* MgCdGe2As4 (I-4), Cd vacancy, in the growth that favours it most: r2SCAN+rVV10 with HSE06 band edges (remark: further charges may be stable) formation energy with the Fermi level at midgap 1.57 eV
* α-GeTe, substitutional As impurity at the Te site (As_Te), in the growth that favours it most: r2SCAN+rVV10 with HSE06 band edges formation energy with the Fermi level at midgap 0.11 eV
* La5Li5Si4N12 (P-4b2), substitutional Tb impurity at the La site (Tb_La), site 8i at 0.12 0.88 0.27, in the growth that favours it most: r2SCAN with HSE06 band edges formation energy with the Fermi level at midgap 0.24 eV
* SmBO3 (P-1), O interstitial (O_i), in the growth that favours it most: r2SCAN with HSE06 band edges (remark: further charges may be stable) formation energy with the Fermi level at midgap 0.11 eV
* tetragonal zircon VBiO4 (I4_1/amd), substitutional Fe impurity at the vanadium site (Fe_V), in the growth that favours it most: r2SCAN with HSE06 band edges (remark: further charges may be stable) formation energy with the Fermi level at midgap 0.65 eV
* Cu2CdSnSe2S2 (C2), Se vacancy, in the growth that favours it most: r2SCAN with HSE06 band edges (remark: further charges may be stable) formation energy with the Fermi level at midgap 1.07 eV
* ordered Mg0.25Hg0.75S (P-43m), Hg on the S site (Hg_S), in the growth that favours it most: r2SCAN+rVV10 with HSE06 band edges formation energy with the Fermi level at midgap 0.58 eV
* SrTe3O8 (P4_2/m), Sr vacancy (V_Sr), in the growth that favours it most: r2SCAN with HSE06 band edges (remark: further charges may be stable) formation energy with the Fermi level at midgap 0.04 eV
* Sn3TiO8 (Immm), substitutional vanadium impurity at the Sn site, site 2b at 0 0.5 0.5, in the growth that favours it most: r2SCAN with HSE06 band edges formation energy with the Fermi level at midgap 0.13 eV
* ZnBa2Ge2O7 (P-42_1m), substitutional Al impurity at the Zn site (Al_Zn), in the growth that favours it most: r2SCAN with HSE06 band edges formation energy with the Fermi level at midgap -1.06 eV
* V2SnSrO8 (C2/c), vanadium on the Sn site, in the growth that favours it most: r2SCAN with HSE06 band edges formation energy with the Fermi level at midgap 0.29 eV
* TlCdN3O6 (R3), substitutional Cl impurity at the O site (Cl_O), site 9b at 0.0 0.77 0.29, in equilibrium with the phases into which the crystal would decompose: r2SCAN with HSE06 band edges formation energy with the Fermi level at midgap 2.08 eV